According to rVV10, Sn4S3SeTe4 in P3m1, #156 has a lowest optical phonon at the zone centre (negative if imaginary) of 12.58 cm⁻¹.
According to r2SCAN+rVV10, C16H28N2O4 in P-1 has a hole mass (at 11° from c) of 22 m_e and a hole mass (at 19° from the normal to the bc plane) of 44 m_e.
At the r²SCAN level, Co3FeW2Ti2CaNaAs6 in Pm, #6 shows a formation energy of -0.57 eV per atom.
At the PBEsol level, SnAu2BaSe4 in I222, #23 shows a hole mass (harmonic mean over directions) of 0.396 m_e, a shear modulus (Hill average) of 9.50 GPa, a Young's modulus (Hill average) of 25.80 GPa, a Poisson's ratio (Hill average) of 0.358 and a longitudinal speed of sound in a polycrystal of 2.456 km/s.
According to LDA, Al2In4N3Sb3 in P3m1, #156 (at 1.5 GPa) has a computed band gap of 0.00 eV.
According to r²SCAN, the (001) surface of Al2Ti7O15 in C2/m (ending in O over 2 O) has a work function of 4.37 eV.
At the HSE06 level, BaCo(PO4)F in P212121 shows a sizes of the largest moments within atomic spheres (Co) of 2.60 μB.
According to r2SCAN+rVV10, a Ti(10-10)/LaCuOSe(101) junction has a shortest distance across of 1.89 Å and an interface dipole of 0.667 eV.
According to r2SCAN+rVV10 with HSE06 band edges, the erbium self-interstitial in ErPrH2Cl4 in P-6m2, #187 (in equilibrium with the phases into which the crystal would decompose) (remark: further charges may be stable) has a formation energy with Fermi level in mid gap of -0.23 eV.
According to r²SCAN, Cr4InS8 in F-43m, #216 has an electrons per atom (filled shells, In 5s) of 0.9, a band centre from the Fermi level (filled shells, In 5s) of -7.12 eV, an electrons per atom (filled shells, In 5p) of 1.5, an electrons per atom (filled shells, Cr 3d) of 4.7, a band centre from the Fermi level (filled shells, Cr 3d) of -2.19 eV and an electrons per atom (filled shells, S 3p) of 4.6.
At the r²SCAN level, W2V2Nb3 in C2/m, #12 shows a plasma frequency of 6.12 eV, a rms Fermi velocity of 4.62 ×10⁵ m/s, a resistivity times mean free path of 6.54 ×10⁻¹⁶ Ω m², a lowest plasma frequency of 4.88 eV, a highest plasma frequency of 7.22 eV and a resistivity times mean free path along best axis of 4.65 ×10⁻¹⁶ Ω m².
According to r2SCAN+rVV10, a PaAs2(001)/Ga2AsP(001) [zincblende (100)] junction has a shortest distance across of 2.63 Å and an interface dipole of -0.22 eV.